First-principles data

[DFT (PBEsol)] lithium orthoantimonate (Li₃SbO₄) in P-43n, #218: mean electron effective mass = 0.50 electron masses
[AK13] PbCd2Hg2Se5 in I-4m2: mean electron effective mass = 0.29 electron masses